At the DFT (PBEsol) level, Ga$_{5}$N$_{3}$O$_{3}$ in Pmm2, no. 25 shows a unit-cell volume of 135.7 Å³ and a number of atoms in the cell of 11.

According to DFT (r2SCAN), the potassium iron sulfide KFeS$_{2}$ in P2$_{1}$/c, no. 14 has a unit-cell volume of 406.2 Å³ and a number of formula units Z of 4.

According to DFT (PBEsol), Sr2PbO4 in P21/m has a unit-cell volume (Z = 2) of 258.9 Å³.

At the DFT (r2SCAN) level, TaAsP in C2/m shows a unit-cell volume of 204.7 Å³ and a number of formula units Z of 4.

According to DFT (PBEsol), CsAsS$_{2}$ in R$\bar{3}$m, no. 166 has a unit-cell volume (hexagonal axes) of 299.1 Å³ and a number of atoms in the cell of 12.

According to r2SCAN+rVV10, MoTeSe in P63mc has a unit-cell volume (6 atoms) of 137.8 Å³ and a volume per atom of 22.97 Å³.

At the hybrid DFT (HSE06) level, the strontium iridium boride SrIr$_{3}$B$_{2}$ in P6/mmm, no. 191 shows a unit-cell volume (6 atoms) of 81.22 Å³.

According to DFT (r2SCAN), the mercury ruthenium oxide Hg$_{2}$Ru$_{2}$O$_{7}$ in Fd$\bar{3}$m, no. 227 has a unit-cell volume (88 atoms) of 1069 Å³.

At the PET-MAD-S 1.6 (machine-learned potential) level, rock-salt YS in Fm$\bar{3}$m, no. 225 shows a unit-cell volume of 169.4 Å³, a number of atoms in the cell of 8 and a volume per atom of 21.18 Å³.

According to PET-OMat-S (machine-learned potential), bcc Ba has a unit-cell volume (2 atoms) of 127.7 Å³.

According to DFT-LDA, the strontium gallium sulfide SrGa$_{2}$S$_{4}$ in Fddd, no. 70 has a unit-cell volume of 4941 Å³ and a number of formula units Z of 32.

According to DFT (r2SCAN), NiAuSnBi in P3m1 has a unit-cell volume (Z = 1) of 84.15 Å³.

At the DFT (r2SCAN) level, the magnesium zirconium oxide Mg$_{2}$Zr$_{5}$O$_{12}$ in P$\bar{1}$, no. 2 shows a unit-cell volume of 222.3 Å³ and a number of formula units Z of 1.

According to DFT-LDA, the lanthanum silicide La$_{3}$Si$_{2}$ in P4/mbm, no. 127 has a unit-cell volume of 261.5 Å³ and a number of atoms in the cell of 10.

According to DFT-LDA, LiAsCO in Cmcm, no. 63 has a unit-cell volume of 267.5 Å³ and a number of atoms in the cell of 16.

At the DFT (PBE) level, tetragonal NdCo₂Pb₂ in P4/nmm, no. 129 shows a unit-cell volume (10 atoms) of 215.0 Å³.